TlCuMn2Cl8 (space group #147)
functional: r²SCAN+U+rVV10
mean Bader charge (Tl): 0.80 e
mean Bader charge (Cu): 1.10 e
mean Bader charge (Mn): 1.44 e
mean Bader charge (Cl): -0.60 e

WMnPd14 (space group #123)
functional: DFT-r2SCAN
mean Bader charge (W): 1.22 e
mean Bader charge (Mn): 0.99 e
mean Bader charge (Pd): -0.16 e

ScPd5Au6 (space group #71)
functional: DFT-r2SCAN
mean Bader charge (Sc): 1.74 e
mean Bader charge (Pd): -0.05 e
mean Bader charge (Au): -0.25 e

Ac(BH4)3 (space group #226)
functional: DFT-r2SCAN
mean Bader charge (Ac): 2.25 e
mean Bader charge (B): 1.80 e
mean Bader charge (H): -0.64 e

Ni3Cr2Sb(PO4)6 (space group #146)
functional: r²SCAN+U
mean Bader charge (Ni): 1.50 e
mean Bader charge (Cr): 2.00 e
mean Bader charge (Sb): 3.22 e
mean Bader charge (P): 3.89 e
mean Bader charge (O): -1.46 e

Sr8Bi4H2O (space group I4/mmm)
functional: r²SCAN+rVV10
mean Bader charge (Sr): 1.39 e
mean Bader charge (Bi): -2.00 e
mean Bader charge (O): -1.55 e
mean Bader charge (H): -0.79 e

Ni2(SO4)3 (space group #15)
functional: r²SCAN+U
mean Bader charge (Ni): 1.53 e
mean Bader charge (S): 4.12 e
mean Bader charge (O): -1.28 e